triclinic TiGe₁₆Si₁₅S₄₈ (space group P1), gap: HSE06, wavelength: 589, thickness: 500 by r2SCAN+D4 with independent particles and HSE06's gap => polarization anisotropy of the absorption onset 0.30 eV, optical absorption coefficient α at 589 nm 0.00 per μm, maximum theoretical power conversion efficiency (PCE) of a solar absorber layer 500 nm thick 11.3 %, ε_∞ (IPA) 6.07
Cu3ScSe3 (space group R-3), gap: HSE06, wavelength: 589, thickness: 500 by r2SCAN with independent particles and HSE06's gap => polarization anisotropy of the absorption onset 0.13 eV, optical absorption coefficient α at 589 nm 9.85 per μm, maximum theoretical power conversion efficiency (PCE) of a solar absorber layer 500 nm thick 20.3 %, ε_∞ (IPA) 9.96
tetragonal strontium magnesium tungstate, gap: G0W0, wavelength: 365, thickness: 500 by r2SCAN with independent particles and G0W0's gap => polarization anisotropy of the absorption onset 0.01 eV, optical absorption coefficient α at 365 nm 0.00 per μm, maximum theoretical power conversion efficiency (PCE) of a solar absorber layer 500 nm thick 0.0 %, ε_∞ (IPA) 3.99, Abbe number (ν_d) 33.1